GeSi2O6 (C2/c)
functional: HSE
magnetic moment: 0.00 μB per formula unit